DFT results

ErPS<sub>4</sub> (I4<sub>1</sub>/acd, no. 142) was studied in r2SCAN, where its conventional cell volume equals 2158 Å³ and its number of formula units Z equals 16. Cd<sub>3</sub>Zn<sub>2</sub>S<sub>5</sub> (R3m, no. 160) was studied in PET-OMat-S (machine-learned potential), where its conventional cell volume (hexagonal axes) equals 711.2 Å³ and its number of atoms in the cell equals 30. Cd<sub>2</sub>Zn<sub>3</sub>O<sub>5</sub> (Imm2, no. 44) was studied in PBE, where its conventional cell volume equals 279.0 Å³ and its number of atoms in the cell equals 20. Ti8Si5C (I-4) was studied in PET-OMat-S (machine-learned potential), where its conventional cell volume (28 atoms) equals 415.1 Å³. Within rVV10, tsumoite (BiTe) is found to have a conventional cell volume of 435.8 Å³, a number of formula units Z of 6 and a volume per atom of 36.32 Å³. In<sub>2</sub>TeSe (C2/m, no. 12) was studied in r2SCAN+D3(BJ), where its conventional cell volume equals 956.5 Å³, its number of formula units Z equals 8 and its volume per atom equals 29.89 Å³. rock-salt PbSe was studied in PBEsol, where its conventional cell volume equals 226.6 Å³, its number of formula units Z equals 4 and its volume per atom equals 28.33 Å³. ZrTi<sub>3</sub>Mn<sub>6</sub>Si<sub>2</sub> (P3m1, no. 156) was studied in r2SCAN, where its conventional cell volume equals 169.3 Å³ and its number of formula units Z equals 1. NaMn<sub>3</sub>AlO<sub>8</sub> (P-1, no. 2) was studied in HSE06, where its conventional cell volume (Z = 2) equals 263.9 Å³. Within r2SCAN+rVV10, Ni<sub>2</sub>Te (P-3m1, no. 164) is found to have a conventional cell volume (6 atoms) of 101.9 Å³ and a volume per atom of 16.99 Å³. Within optB86b-vdW, La<sub>4</sub>Cu<sub>6</sub>MnS<sub>10</sub> (P-1, no. 2) is found to have a conventional cell volume (Z = 1) of 399.6 Å³. Within r2SCAN, TiTaGe (I4/mmm, no. 139) is found to have a conventional cell volume of 204.6 Å³ and a number of formula units Z of 4.